Sr2ZnAsN (space group P21/m), 600 K by r2SCAN meta-GGA → median free path (heat carriers) 12 nm, median speed (heat carriers) 2.3 km/s, median lifetime (heat carriers) 4.9 ps
BaCdP2O7 (space group P-1), 300 K by r2SCAN meta-GGA → median free path (heat carriers) 7.5 nm, median speed (heat carriers) 2.1 km/s, median lifetime (heat carriers) 3.4 ps
ZnMnF6 (space group R-3), 600 K by r²SCAN+U → median free path (heat carriers) 7.9 nm, median speed (heat carriers) 3.1 km/s, median lifetime (heat carriers) 2.8 ps
suzukiite (BaVSi2O7), 600 K by r²SCAN+U → median free path (heat carriers) 14 nm, median speed (heat carriers) 3.2 km/s, median lifetime (heat carriers) 4.9 ps
half-Heusler LiCdAs, 300 K by r2SCAN meta-GGA → median free path (heat carriers) 200 nm, median speed (heat carriers) 2.4 km/s, median lifetime (heat carriers) 67 ps
AgCuAl2Te4 (space group I-4), at 600 K by r²SCAN+rVV10 → median free path (heat carriers) 58 nm, median speed (heat carriers) 1.8 km/s, median lifetime (heat carriers) 26 ps
BaMg(SO4)2 (space group R-3), 300 K by r2SCAN meta-GGA → median free path (heat carriers) 13 nm, median speed (heat carriers) 2.5 km/s, median lifetime (heat carriers) 4.7 ps
MgB9N (space group R-3m), 600 K by r2SCAN meta-GGA → median free path (heat carriers) 4.6 nm, median speed (heat carriers) 4.5 km/s, median lifetime (heat carriers) 1.2 ps
ordered Hf0.875Zr0.125O2 (space group P-1), 600 K by r2SCAN meta-GGA → median free path (heat carriers) 23 nm, median speed (heat carriers) 3.1 km/s, median lifetime (heat carriers) 6.4 ps
BaMnP2O7 (space group P21/c), at 600 K by r²SCAN+U → median free path (heat carriers) 7.5 nm, median speed (heat carriers) 2.5 km/s, median lifetime (heat carriers) 2.9 ps
La2Hf2O5Se2 (space group I4/mmm), 300 K by r2SCAN meta-GGA → median free path (heat carriers) 43 nm, median speed (heat carriers) 2.4 km/s, median lifetime (heat carriers) 16 ps
ordered Ge0.125Si0.875O2 (space group P3121), 600 K by r2SCAN meta-GGA → median free path (heat carriers) 11 nm, median speed (heat carriers) 3.1 km/s, median lifetime (heat carriers) 2.8 ps
Y2Ru2O7 (space group Fd-3m), at 600 K by r2SCAN meta-GGA → median free path (heat carriers) 51 nm, median speed (heat carriers) 3.7 km/s, median lifetime (heat carriers) 11 ps
Mn3Cr2Si3O12 garnet, 600 K by r²SCAN+U → median free path (heat carriers) 9.9 nm, median speed (heat carriers) 3.7 km/s, median lifetime (heat carriers) 2.4 ps
honeycomb layered Na3Co2SbO6, 600 K by r²SCAN+U → median free path (heat carriers) 12 nm, median speed (heat carriers) 3.5 km/s, median lifetime (heat carriers) 3.2 ps
Ca2MgNpN4 (space group I4/mmm), 300 K by r2SCAN meta-GGA → median free path (heat carriers) 65 nm, median speed (heat carriers) 3.7 km/s, median lifetime (heat carriers) 18 ps
Ba2GeSe2S2 (space group P21/m), 300 K by r²SCAN+rVV10 → median free path (heat carriers) 20 nm, median speed (heat carriers) 1.8 km/s, median lifetime (heat carriers) 9.8 ps
α-Li2MnSnS4, 300 K by r2SCAN meta-GGA → median free path (heat carriers) 94 nm, median speed (heat carriers) 2.1 km/s, median lifetime (heat carriers) 42 ps
MgHfNi2Bi2 (space group I-42d), 600 K by r2SCAN meta-GGA → median free path (heat carriers) 32 nm, median speed (heat carriers) 2.1 km/s, median lifetime (heat carriers) 12 ps
RhSbS4 (space group C2/m), at 300 K by r²SCAN+rVV10 → median free path (heat carriers) 110 nm, median speed (heat carriers) 3.5 km/s, median lifetime (heat carriers) 27 ps
KNiIO6 (space group P312), 300 K by r2SCAN meta-GGA → median free path (heat carriers) 26 nm, median speed (heat carriers) 3.0 km/s, median lifetime (heat carriers) 8.7 ps
B2 BaSe, 300 K by r²SCAN+rVV10 → median free path (heat carriers) 6.4 nm, median speed (heat carriers) 2.5 km/s, median lifetime (heat carriers) 2.5 ps
Sr2CrVO6 (space group Fm-3m), at 300 K by r²SCAN+U → median free path (heat carriers) 8.9 nm, median speed (heat carriers) 4.1 km/s, median lifetime (heat carriers) 3.5 ps
SrCaMgAsP (space group Cmc21), at 300 K by r²SCAN+rVV10 → median free path (heat carriers) 37 nm, median speed (heat carriers) 2.7 km/s, median lifetime (heat carriers) 11 ps